At the r2SCAN+rVV10 level, Sr3ZnN (Pm-3m) (remark: metallic, and in good metals electrons carry most of the heat) shows a bulk modulus divided by modulus of rigidity of 1.23, a v_l of 4.60 km/s, a transverse speed of sound of 2.88 km/s, a mean acoustic wave velocity of 3.17 km/s, a Debye characteristic temperature of 309 K and a κ_ph,min of 0.62 W m-1 K-1. At the r2SCAN level, Y3NiAl2 (#62) shows a zz component of the Ni electric-field-gradient tensor in its principal axis system of 6.72 ×10²¹ V/m², a quadrupole asymmetry parameter for nickel of 0.57, a Ni quadrupolar coupling constant C_Q (absolute value) of 26.3 MHz and a maximum nickel nuclear quadrupole resonance (NQR) frequency of 13.9 MHz. At the PBEsol level, Y2C3N6 (#12) shows a low-frequency dielectric constant of 11.2. According to r2SCAN + SOC, ScZrFeNi (#99) has an orbital moment per Sc atom (M ∥ c) of -0.003 μB and an orbital moment μ_L of Sc for spins parallel to the a axis of -0.004 μB. At the r2SCAN level, K2PaOsO6 (#225) shows a closest Os–O contact distance of 1.96 Å, a closest Pa–O contact distance of 2.17 Å and a closest K–O contact distance of 2.92 Å. At the r2SCAN+rVV10 level, an Al2O3(01-12) (R-3c)/ZrO2(110) (Pca2_1) junction shows a work of separation of 1.98 J m⁻², a shortest distance across the interface of 1.81 Å and an interface dipole of 0.845 eV. At the r2SCAN level, ordered Hf0.5Ti0.5Ga (#123) shows a real part ε_1 of the complex permittivity for 633 nm light of 2.0 and an imaginary permittivity ε″ at 633 nm of 17. According to r2SCAN, Ho3CuGeS7 (#173) (remark: without LO-TO splitting) has a highest Γ-point phonon frequency of 425 cm⁻¹. According to r2SCAN, Sr8O (#225) has a net magnetization of 0.00 μ_B/atom. According to PBEsol, ordered Mg0.5Hg0.5S0.25Se0.75 (#156) has a ΔH_f of -0.70 eV per atom. At the r2SCAN level, Li2Al(CO3)(PO4) (#11) shows an electron density-of-states effective mass of 16 m_e, an effective DOS N_c (T = 300 K) of 1.6e+21 per cm³, a CB1–CB2 separation of 0.00 eV, an effective mass of a hole (m*_h) of 5.5 m_e, a valence-band density-of-states effective mass of 7.7 m_e and an effective density of states for holes at T = 300 K of 5.4e+20 per cm³. According to HSE06, C15H20N4 (#12) has a calculated electronic band gap of 3.70 eV. At the r2SCAN level, Mo2NiP3 (#12) shows a bulk elastic modulus of 199 GPa. According to PBEsol, As substituting for Se (3-fold site) in a sheet of Bi2Sb2Se3Te3 (1 in 6) (remark: doubtful) has a work function φ of 5.21 eV. According to r2SCAN, LaNi9Si2 (I41/amd) has an average La Bader charge of 1.55 e, an average Ni Bader charge of -0.26 e and an average Si Bader charge of 0.40 e. According to HSE06 with r2SCAN's spin-orbit shift, MoSeS on SbI3 has a calculated bandgap of SbI3 of 2.42 eV and a calculated bandgap of MoSeS of 1.94 eV. At the r2SCAN shifted to the HSE06 gap + SOC level, AgBiSBr2 (#63) shows a n(0) of 2.87, an electronic dielectric constant of 8.23, an index of refraction n for 589 nm light of 3.30, an optical anisotropy Δn in the long-wavelength limit of 0.154, a birefringence at 589 nm of 0.316 and a threshold energy for direct absorption of 1 per micrometer of 1.30 eV. According to r2SCAN+rVV10, La2Mo4O15 (#14) (+1% biaxial strain in the (001) plane) has a calculated direct gap E_g,dir of 3.697 eV. According to r2SCAN, a V_Y^0 center in LaYPd2Ga2 (#164) (Y-rich) has a formation energy without structural relaxation of 3.55 eV and a change in net magnetic moment of 0.0 μB. According to r2SCAN, Y2Au2In (P4/mbm) has an Y 4d orbital occupancy per atom of 2.1, a band center ε_4d − E_F of occupied Y states of -2.59 eV, an Au 5d orbital occupancy per atom of 9.5, a band center ε_5d − E_F of occupied Au states of -5.17 eV, an In 5s orbital occupancy per atom of 1.3 and a band center ε_5s − E_F of occupied In states of -5.55 eV. According to HSE06, the (B_C–B_Si) defect complex in 4H-SiC (remark: at or just beyond a band edge in HSE06) has a (+1/0) thermodynamic transition level above the valence band edge of -0.03 eV and a (+1/0) thermodynamic transition level below the conduction band edge of 3.17 eV. According to r2SCAN, ordered Sr0.5Ca0.5MgSn (#164) has a ratio of absorption cross-section to particle volume for a small sphere suspended in water at wavelengths of 400 to 700 nm of 13 μm²/μm³ and a ratio of absorption cross-section to particle volume for a small sphere suspended in water at wavelengths of 700 to 1350 nm of 1.8 μm²/μm³. At the r2SCAN+rVV10 level, C12H12CoN8O2 (#14) shows an average Co Bader charge of 1.36 e, an average C Bader charge of 0.25 e, an average O Bader charge of -1.18 e, an average N Bader charge of -0.52 e and an average H Bader charge of 0.17 e. At the r2SCAN level, Sr3Pd7Au2 (#166) shows a Drude plasma frequency of 2.84 eV, a square root of the mean-square Fermi velocity of 3.81 ×10⁵ m/s, a resistivity–mean free path product (ρλ) of 25.2 ×10⁻¹⁶ Ω m², a lowest plasma frequency ω_p of 2.70 eV, a largest intraband plasma frequency of 2.91 eV and a figure of merit ρλ along the optimal transport axis of 23.6 ×10⁻¹⁶ Ω m².